{"compound": "MnFe6Si", "space_group": "Cmmm", "method": "r2SCAN", "magnetisation [T]": 1.24, "spin polarisation at Fermi level [%]": -40}
{"compound": "LiMgBN2", "space_group": "I-4m2", "system": "(100) surface, 11.3 Å film", "method": "LDA", "surface ionization energy [eV]": 5.08}